DFT results

compound, symmetry, method, density of states within about 0.2 eV of the Fermi level [states/eV per atom], spin polarisation near the Fermi level [%], largest spin moment on one atom [μB]
Co₃Si, "Fm3̄m, No. 225", HSE06, 0.374, -34.01, 1.991